Calculations on K3InSb2 (space group Ibam, no. 72) with r²SCAN+rVV10 yield a ΔHf of -0.6 eV atom⁻¹.

Calculations on FeRh4Si2 (space group R-3m, no. 166) with r²SCAN yield a ΔHf of -0.7 eV atom⁻¹.

Calculations on K2PrErSe4 (space group P2/m, no. 10) with r²SCAN+rVV10 yield a ΔHf of -2.0 eV atom⁻¹.

As measured, SrCO3 (strontianite, Pnma) has a formation enthalpy of -1218 kJ/mol (298 K). Calculations on SrCO3 (space group Ama2) with SevenNet-l3i5 (machine-learned potential) yield a ΔHf of -2.3 eV atom⁻¹.

Calculations on TiRuAl2 (space group P-6m2, no. 187) with BEEF-vdW yield a ΔHf of -0.4 eV atom⁻¹.

Calculations on Rb3Sn4 (space group Immm, no. 71) with r²SCAN yield a ΔHf of -0.3 eV atom⁻¹.

In the lab, Na2O (Fm-3m) shows a formation enthalpy of -414.22 kJ/mol (298.15 K). Calculations on antifluorite Na2O with B3LYP yield a ΔHf of -1.4 eV atom⁻¹.

Calculations on NH4Cl·NH3 (space group Pca2_1, no. 29) with r²SCAN+rVV10 yield a ΔHf of -0.6 eV atom⁻¹.

Calculations on MgBe2ZnSe4 (space group P-42m, no. 111) with GGA-PBEsol yield a ΔHf of -0.8 eV atom⁻¹.

Calculations on V2SiMoC4 (space group P3m1, no. 156) with mBEEF yield a ΔHf of 0.2 eV atom⁻¹.

Measurements on K2HgBr4 (phase not stated) find a formation enthalpy of -963.6 kJ/mol. Calculations on K2HgBr4 (space group C2/m, no. 12) with GGA-PBEsol yield a ΔHf of -1.3 eV atom⁻¹.

With r²SCAN, we obtain for Mn5Co (space group P-62m, no. 189) (remark: doubtful: a missing or small moment may come from starting with too little spin, or none) a ΔHf of 0.4 eV atom⁻¹.

Calculations on Li2Hf2IrPtAlSn (space group Cc, no. 9) with r²SCAN yield a ΔHf of -0.9 eV atom⁻¹.

With r²SCAN+rVV10, we obtain for WMoTe3Se (space group P-6m2, no. 187) a ΔHf of -0.3 eV atom⁻¹.

Calculations on Ca8Gd15AuO32 (space group C2/m, no. 12) with r²SCAN yield a ΔHf of -3.3 eV atom⁻¹.

Calculations on Cu2HgI3Br (space group Cm, no. 8) with r²SCAN+rVV10 yield a ΔHf of -0.3 eV atom⁻¹.

Calculations on Y2TiRh3 (space group P4/mmm, no. 123) with r²SCAN yield a ΔHf of -0.8 eV atom⁻¹.

Calculations on CoAl3O6 (space group R3, no. 146) with r²SCAN+U yield a ΔHf of -2.8 eV atom⁻¹.

With r²SCAN, we obtain for YScF6 (space group P2_1/m, no. 11) a ΔHf of -4.3 eV atom⁻¹.

Calculations on HfMnRhFe (space group P-42m, no. 111) with GGA-PBEsol yield a ΔHf of -0.3 eV atom⁻¹.

Calculations on Mg2Zn2S3Te (space group Pmmm, no. 47) with TM yield a ΔHf of -0.9 eV atom⁻¹.

With r²SCAN, we obtain for Sr2CuGa7 (space group P-4m2, no. 115) a ΔHf of -0.4 eV atom⁻¹.

With SOGGA, we obtain for Au2InPd2Sb (space group P-4m2, no. 115) a ΔHf of -0.1 eV atom⁻¹.

With BEEF-vdW, we obtain for Zr8Co7Bi8 (space group F-43m) a ΔHf of -0.3 eV atom⁻¹.